Calculated properties

Cs16Lu5Al11O32 (space group P1); hybrid DFT (HSE06); conventional cell volume (64 atoms): 1325 Å³; volume per atom: 20.71 Å³
BaO3 (space group Aea2); DFT (LDA); volume of the conventional unit cell (Z = 4): 252.3 Å³
K3AlF6 (space group I4/mmm); DFT (PBEsol); conventional cell volume: 336.0 Å³; number of atoms in the cell: 20
SrMgPdGe2 (space group I-4m2); MACE-MPA-0 (machine-learned potential); unit-cell volume (10 atoms): 213.3 Å³
BaSi (space group Cmcm); DFT (r2SCAN); conventional cell volume: 252.9 Å³; number of formula units Z: 4
TiSnO4 (space group Cmmm); mBEEF; unit cell volume: 135.8 Å³; number of formula units Z: 2
RbF2 (space group I4/mmm); PBE0; volume of the conventional unit cell (Z = 2): 122.0 Å³; volume per atom: 20.34 Å³
GaO (space group Imm2); LAK; volume of the conventional unit cell: 127.2 Å³; number of formula units Z: 4; volume per atom: 15.90 Å³
wurtzite SiGe (space group P6_3mc); rSCAN; volume of the unit cell: 85.60 Å³; number of formula units Z: 2
BaPb (space group P6_3/mmc); vdW-DF-C09; cell volume V: 172.7 Å³; number of formula units Z: 2; volume per atom: 43.17 Å³
W2CoRh (space group P1); DFT (PBEsol); cell volume: 54.62 Å³; number of atoms in the cell: 4
Sc3AlO (space group Pmmm); hybrid DFT (HSE06); unit cell volume: 85.79 Å³; number of formula units Z: 1